Calculated properties

Hf-Zr-Ag compound HfZrAg in No. 123 | RPA@r2SCAN | energy relative to the P4/nmm structure -7.40 meV/atom